Computed values

crystal	symmetry	functional	bandwidth W of the frontier d manifold [eV]	maximum hopping amplitude t_max of the frontier d bands [eV]	variation in orbital energy among the frontier d orbitals [eV]
Rb2MnBr4	I4/mmm, No. 139	DFT (PBEsol)	2.26	0.321	0.67